r²SCAN predicts that Ba3SrCa2W2O12 (P1) has a C_v(50 K) of 104 J/(mol K), a C_v(100 K) of 214 J/(mol K), a C_v(200 K) of 342 J/(mol K), a C_v(298 K) of 406 J/(mol K), a C_v(600 K) of 470 J/(mol K) and a C_v(1000 K) of 488 J/(mol K).
PBEsol+DMFT predicts that NbWSi (Fmmm) (on the lattice of HfWSi) has a linear specific heat coefficient γ of 7.137 mJ/(mol K²).
r²SCAN predicts that Ca2RhIr4B4 (Fmmm) has a distance to the convex hull of 31 meV/atom, an E_coh of 6.42 eV atom⁻¹, a density of states at the Fermi level of 0.38 per eV per atom, a γ_band of 9.9 mJ/(mol K²), a volumetric mass density of 10.88 g/cm³ and an E_form (SOC) of -0.687 eV atom⁻¹.
PBEsol+DMFT gives Cr2Lu2CSi2 (Fmmm) a linear specific heat coefficient γ of 18.207 mJ/(mol K²).
PBEsol+DMFT predicts that V6CO2 (P-31m) has a linear specific heat coefficient γ of 25.119 mJ/(mol K²).
r2SCAN+rVV10, harmonic gives Cu2Be13Te14 (P3m1) a high-to-low edge ratio of the lowest-lying vibrational band gap at the r2SCAN level (1 if no gap opens) of 1.23, a zero-point vibrational energy (ZPVE) from the r2SCAN meta-GGA of 49.3 meV/atom and a DFT (r2SCAN) vibrational entropy at T = 298 K of 812 J/(mol K).
r2SCAN+rVV10 gives ZrAg2Cs2Te4 (C222) a C_v(50 K) of 135.0 J/(mol K), a C_v(100 K) of 188.1 J/(mol K), a C_v(200 K) of 213.3 J/(mol K), a C_v(298 K) of 219.6 J/(mol K), a C_v(600 K) of 223.2 J/(mol K) and a C_v(1000 K) of 224.1 J/(mol K).
r2SCAN, quasi-harmonic to first order, at constant pressure, with the electrons' part, if any gives Ag4Mn (I4/m) a r2SCAN-calculated heat capacity Cp at 300 K of 127.5 J/(mol K).